Calculated properties

Compound; Space group; Method; ε′(633 nm); Imaginary dielectric function ε2(633 nm)
Ni2S; Cmc21; r2SCAN; 4.8; 18
intermetallic Y2Ir3AuGa4; P-4m2, no. 115; r2SCAN; -3.6; 16
Mo; Pm-3n; r2SCAN; -12; 42
Cu4InGa; F-43m; r2SCAN; -16; 17
intermetallic CaNi2Cu4; I4/mmm, no. 139; r2SCAN; -4.3; 18
intermetallic CaCu3Ga2; Cmcm, no. 63; r2SCAN; -11; 20
intermetallic Y3Ir2; P-3m1, no. 164; r2SCAN; 7.9; 20
CoAuSe2 (cobalt gold selenide); P63/mmc, no. 194; r2SCAN; 12; 16
Sc4RuRh; P4/mmm; r2SCAN; -0.50; 13
Co2SnGe (cobalt tin germanide); P21/c, no. 14; r2SCAN; 3.6; 16
Pd9AuTe2; P4/mmm; r2SCAN; -13; 28
InTiS2 (indium titanium sulfide); C2/m, no. 12; r2SCAN; 2.1; 11
NbMoPt14; P4/mmm; r2SCAN; -17; 36
intermetallic Pd6Cu5Sn; Cmmm, no. 65; r2SCAN; -9.4; 17
BaPt2In; R-3m; r2SCAN; -4.1; 9.3
Ba2Mg3InGe4 (barium magnesium indium germanide); P-4m2, no. 115; r2SCAN; 12; 16